Computed values

triclinic Mn2(CO3)3 [No. 1] was studied in r2SCAN+U, where its cell volume (Z = 2) equals 362.0 Å³ and its volume per atom equals 12.93 Å³. Within r2SCAN, orthorhombic Y2Ru2Zn [No. 71] is found to have a cell volume (Z = 2) of 198.6 Å³. trigonal TaReS3Te [No. 156] was studied in LDA, where its cell volume equals 110.4 Å³ and its number of formula units Z equals 1. Within r2SCAN, trigonal TiTaC2 [No. 164] is found to have a cell volume (12 atoms) of 128.4 Å³ and a volume per atom of 10.70 Å³. Within MACE-MPA-0 (machine-learned potential), triclinic AlPOSe3 [No. 1] is found to have a cell volume of 150.4 Å³ and a number of formula units Z of 1. NaGe3P3 [Pmc21] was studied in rVV10, where its cell volume equals 323.3 Å³ and its number of atoms in the cell equals 14. Within rVV10, NbSn2PtTe8 [P2/m] is found to have a cell volume of 370.7 Å³ and a number of atoms in the cell of 12. tetragonal CaNiGeH [No. 129] was studied in PBEsol, where its cell volume equals 117.6 Å³ and its number of formula units Z equals 2. Within rSCAN, ScGaN2 [P4/mmm] is found to have a cell volume of 42.17 Å³, a number of formula units Z of 1 and a volume per atom of 10.54 Å³. Pd [Fm-3m] was studied in PBE, where its cell volume equals 61.28 Å³ and its number of atoms in the cell equals 4. Within r2SCAN, Al5N4As [I-4m2] is found to have a cell volume of 245.4 Å³, a number of formula units Z of 2 and a volume per atom of 12.27 Å³. Within r2SCAN, rhombohedral ZnGePAs [No. 160] is found to have a cell volume (hexagonal axes, 12 atoms) of 256.7 Å³ and a volume per atom of 21.39 Å³.